At the SevenNet-l3i5 (machine-learned potential) level, Hg2 S1 Se1 (space group P6_3mc) shows a volume of the unit cell of 231.8 Å³, a number of formula units Z of 2 and a volume per atom of 28.97 Å³.
According to PET-OMAD-S (machine-learned potential), Al1 Ga1 N3 Y1 (space group P1) has a volume of the unit cell (Z = 4) of 305.4 Å³.
According to r2SCAN+rVV10, Rb2NiVCl6 (space group Fm-3m) has a volume of the unit cell of 936.0 Å³ and a number of formula units Z of 4.
According to r2SCAN+D4, Au2BrCl (space group I41md) has a volume of the unit cell (16 atoms) of 424.6 Å³.